Simulation summary

PtIn (space group P6<sub>3</sub>/mmc) by r2SCAN => cell volume (4 atoms) 81.32 Å³, volume per atom 20.33 Å³